First-principles data

At the DFT-r2SCAN level, the titanium cobalt nitride Ti3CoN (#63) shows a real permittivity ε′ at 633 nm of 3.7 and a dielectric loss factor ε″ at 633 nm wavelength of 21.